Simulation summary

Within r2SCAN with HSE06 band edges, an As antisite on the F site in SrZnAsF (space group P4/nmm) is found to have an unpaired electron number in the q = +2 state of 0.00, an unpaired electron number in the q = +1 state of 1, an unpaired electron number in the q = 0 state of 0.00 and an unpaired electron number in the q = -1 state of 1.